Calculated properties

| Crystal | Space group | Method | Remark | Result |
|---|---|---|---|---|
| NiLa<sub>2</sub>Ba<sub>2</sub>As<sub>4</sub> | Ibam, no. 72 | r2SCAN | - | cell volume V (36 atoms) 1067 Å³ |
| ZnAgPt<sub>2</sub> | P4/mmm, no. 123 | BLYP | - | cell volume V 66.56 Å³; number of atoms in the cell 4 |
| MgAg<sub>2</sub>SiS<sub>4</sub> | I-4, no. 82 | r2SCAN | - | cell volume V (16 atoms) 346.6 Å³ |
| ordered Cd<sub>0.5</sub>Zn<sub>0.5</sub>Se | Pmc2<sub>1</sub>, no. 26 | r2SCAN | - | cell volume V 205.2 Å³; number of atoms in the cell 8 |
| half-Heusler ZnNiSb | - | r2SCAN | - | cell volume V 203.7 Å³; number of atoms in the cell 12; volume per atom 16.97 Å³ |
| Al<sub>8</sub>Ga<sub>7</sub>SbAs<sub>16</sub> | R3m, no. 160 | r2SCANh | - | cell volume V (hexagonal axes, Z = 3) 2236 Å³ |
| Cr<sub>8</sub>Zn<sub>3</sub>FeO<sub>16</sub> | Pmm2, no. 25 | PBE+U | - | cell volume V 306.0 Å³; number of atoms in the cell 28; volume per atom 10.93 Å³ |
| BaPtIn5 | P4/mmm | r2SCAN | - | cell volume V (7 atoms) 184.3 Å³ |
| Sc<sub>2</sub>PTe | R-3m, no. 166 | r2SCAN | - | cell volume V (hexagonal axes) 262.9 Å³; number of formula units Z 3 |
| Ni<sub>2</sub>Ge<sub>3</sub>O<sub>8</sub> | Cmce, no. 64 | r2SCAN+U | - | cell volume V (52 atoms) 537.7 Å³ |
| Ba<sub>2</sub>C<sub>2</sub>Te | C2/m, no. 12 | MACE-MPA-0 (machine-learned potential) | doubtful: it relaxed to a cell whose proportions differ from the given one's by over 8% | cell volume V 309.8 Å³; number of atoms in the cell 10; volume per atom 30.98 Å³ |
| orthorhombic bismuth trifluoride | - | r2SCAN | - | cell volume V 222.4 Å³; number of atoms in the cell 16 |